Computed values

Compound	Space group	System	Functional	Remark	Result
ordered MgSe₀.₅S₀.₅	Pmc2₁	-	AM05	doubtful	harmonic mean of the directional hole effective masses 0.684 mₑ
Cd₀.₅₆₂₅Hg₀.₄₃₇₅Se/In₀.₈₇₅Al₀.₁₂₅As₀.₆₈₇₅P₀.₃₁₂₅ heterojunction on a (110) GaSb substrate	-	-	HSE06+SOC	-	valence-band offset (Cd0.5625Hg0.4375Se minus In0.875Al0.125As0.6875P0.3125) -0.345 eV; calculated Eg(Hg₀.₄₃₇₅Cd₀.₅₆₂₅Se) 0.612 eV; calculated Eg(In₀.₈₇₅Al₀.₁₂₅As₀.₆₈₇₅P₀.₃₁₂₅) 0.539 eV
Ga₁₀Si₂O₁₉	Cmc2₁	-	r²SCAN	-	c-axis hole effective mass 10 mₑ; hole effective mass along the a axis 26 mₑ
ScFeSr₂O₅	Cmc2₁	T = 600 K	r2SCAN+U	-	intragranular κ_lat along the a axis (grain size 100 nm) 3.0 W m-1 K-1; lattice contribution to the thermal conductivity along b within one grain of size 100 nm 1.6 W m-1 K-1; c-axis κph within one 100 nm crystallite 1.5 W m-1 K-1
ZnRh₂Hf	Immm	-	LDA	-	electronic DOS in a window of about ±0.4 eV centered on the Fermi energy 0.273 states/eV per atom
C₈H₈O₄F₂	P1̄	-	r2SCAN+SOC	-	valence-band spin splitting 0.00 meV; k-linear spin-splitting coefficient of the valence band 0.00 eV Å; conduction-band spin splitting 0.00 meV; conduction-band spin-splitting coefficient α 0.00 eV Å
In₆Cu₂O₅Br₅	Immm	(001) surface plane	r²SCAN	-	E_surf 0.03 J m⁻²
GaAuBa₄	C2/c	-	r²SCAN	-	plasma frequency ωp 1.39 eV; square root of the mean-square Fermi velocity 2.01 ×10⁵ m/s; ρ0 × λ 56.6 ×10⁻¹⁶ Ω m²; lowest plasma frequency ωp 1.22 eV; highest plasma frequency ωp in any direction 1.61 eV; ρ0λ along the best axis 46.1 ×10⁻¹⁶ Ω m²
CrRb₂Se₂	Ibam	-	r2SCAN+rVV10	-	effective mass of electrons 9.90 mₑ
Zr2PdPt	Pmn21	-	r²SCAN	-	⟨V_Bader⟩(Zr) 14.1 Å³; ⟨V_Bader⟩(Pd) 22.2 Å³; ⟨V_Bader⟩(Pt) 25.8 Å³
K2Ca2USe6	C2/m	-	r2SCAN+rVV10	-	energy spacing of the two uppermost valence bands 0.16 eV
AlGeP	P3m1	-	r²SCAN	-	formation energy from the elements -0.43 eV atom⁻¹